Formula, Space group, Method, Cell volume (64 atoms) [Å³], Volume per atom [Å³]
AlGa6La8Tl, Fmm2, DFT-r2SCAN, 1853, 28.96